DFT results

According to r²SCAN+U, scaled to measurement, K₂CaS₂O₈ (space group No. 166) (ion: Mn2+, site: Ca) has a photoluminescence (PL) emission energy of divalent manganese from r2SCAN with a Hubbard U correction of 2.21 eV.
At the DFT (r2SCAN) level, Fe14CoRu (space group Cmmm) shows a saturation magnetisation μ_0M_s of 2.47 T and a spin polarisation at the Fermi level of -53 %.
At the DFT (PBEsol) level, CuNiTe (space group No. 216) (at 15 GPa) shows a min. optical phonon freq. at Γ (imag. as negative) of 164.4 cm-1.
According to DFT (r2SCAN), PtCa₂P (010) (space group No. 38) (film thickness 8.6 Å) has a density of states within about 0.2 eV of the Fermi energy of 0.440 states/eV per atom.
According to DFT (r2SCAN), Ir₉CoNb₂ (space group No. 123) has a total magnetic moment per atom of 0.00 μ_B/atom.
According to DFT (r2SCAN), Hf₂CaSrO₆ (space group No. 26) has an electron DOS effective mass of 0.83 m0, a CB effective density of states at 300 K of 1.9e+19 cm⁻³, a ΔE to next CB of 0.10 eV, a m_h* of 3.5 m0, a valence band DOS mass of 5.5 m0 and an effective density of states for holes at T = 300 K of 3.2e+20 cm⁻³.
According to PBEsol+DMFT, VNi5Cu2 (space group I4/mmm) has a maximum long-time d-shell magnetic moment in the paramagnetic phase of 0.210 μB, a largest equal-time local magnetic moment of any d shell of 1.890 μB and a quasiparticle mass enhancement of 1.397.
At the DFT (r2SCAN) level, a small electron polaron in Ag₂GeO₃ (space group No. 19) (remark: no self-trapped carrier was found) shows a polaron self-trapping energy of 0.00 eV.